ScSe₂ (C2/m) | HSE06 with spin–orbit coupling | undoped Seebeck coefficient (900 K) -224 μV/K
Sr2CaWO6 (I4/m), self-trapped hole | r2SCAN (remark: The perfect crystal gains by a distortion that a defect or a carrier set off in another calculation, so it is probably unstable at 0 K, and these numbers are for the undistorted form) | trapping energy 0.90 eV | level above valence band 2.42 eV | distortion energy 1.46 eV
Ca2SeS (R-3m), at 300 K | r2SCAN | frequency below which heat is carried in 100 nm grains (50%) 104 cm-1 | frequency below which heat is carried in 100 nm grains (90%) 192 cm-1
amorphous Fe60Co20B14Si6 | r2SCAN (remark: a learned potential made the glass) | density 7.46 g/cm³
Cs₂KIrO₆ (Fm-3m) | HSE06 | volume 18.6 Å³ per atom
BaBi2 (P21/m), (100) surface, ending in Ba over Bi | r²SCAN+rVV10 | outer atoms move out from slab middle (Ba) -0.32 Å
Au₂ZnSiS₃Se (Cm) | r²SCANh | calculated smallest direct gap 2.224 eV | median energy of the optical transitions 5.892 eV
MgGa₂Te₂Se₂ (P1), at 600 kelvin | r²SCAN+rVV10 | frequency below which heat is carried in 100 nm grains (50%) 40 cm-1 | frequency below which heat is carried in 100 nm grains (90%) 84 cm-1
Li₆CuB₄O₁₀ (P-1) | r²SCAN shifted to the HSE06 gap | refractive index at 589 nm (at 43° from c) 1.51 | refractive index at 589 nm (at 51° from b) 1.63 | refractive index at 589 nm (at 35° from a) 1.66
Mg₇In₁₂Sn (R-3) | r2SCAN | volume 24.4 Å³ per atom
La6InAl (P4/mmm) | r2SCAN | states at the Fermi level per eV per atom of its element (La 5d) 1.30 | states at the Fermi level per eV per atom of its element (La 4f) 0.14 | states at the Fermi level per eV per atom of its element (In 5s) 0.010 | states at the Fermi level per eV per atom of its element (In 5p) 0.70 | states at the Fermi level per eV per atom of its element (Al 3p) 0.72
YSc2MgO (P4/mmm) | r2SCAN | resistivity times mean free path along worst axis 20.4 ×10⁻¹⁶ Ω m²
MgMnGa₂O₆ (R3), (10-17) face, outermost layer O, subsurface Ga (out of MgGa), O and GaO, from the bulk band edges | r²SCAN+U | surface ionization energy 8.02 eV
Ta₃VMo (C2/m) | r2SCAN | formation energy -0.09 eV per atom
pyrite-type PdSe₂ | MACE-MPA-0 (machine-learned potential) | shear modulus (Hill average) 24.68 GPa | Young's modulus (Hill average) 66.03 GPa | elastic constant C11 98.96 GPa | elastic constant C12 52.46 GPa | elastic constant C44 25.67 GPa | Poisson's ratio (Hill average) 0.338
Pt₂RhS₄ (Imma) | r2SCAN | permittivity at 633 nm (ε1) 6.5 | permittivity at 633 nm (ε2) 20